Simulation summary

At the DFT (PBEsol) level, CaZnO2 [R-3m] shows a conventional cell volume (hexagonal axes) of 137.0 Å³ and a number of atoms in the cell of 12.
At the r2SCAN meta-GGA level, Mo2N3 [Cm] shows a cell volume V of 216.2 Å³ and a number of atoms in the cell of 20.
According to PET-OMat-S (machine-learned potential), Cu3BiSe4 [I-42m] has a volume of the conventional unit cell (16 atoms) of 382.6 Å³.
At the DFT (PBEsol) level, Sc3CuGa5 [P-62m] shows a unit-cell volume of 149.8 Å³ and a number of formula units Z of 1.
According to r²SCAN+rVV10, Nb2KrF12 [C2/m] has a volume of the unit cell of 923.4 Å³ and a number of atoms in the cell of 60.
At the vdW-DF3-opt1 level, NbVO5 [Pmn21] shows a cell volume V of 182.3 Å³, a number of formula units Z of 2 and a volume per atom of 13.02 Å³.
At the r²SCANh level, Sr24HfOsW6N32 [P1] shows a conventional cell volume of 1205 Å³ and a number of atoms in the cell of 64.
According to r2SCAN meta-GGA, LiTiTa3N5 [C2] has a cell volume V (80 atoms) of 799.2 Å³.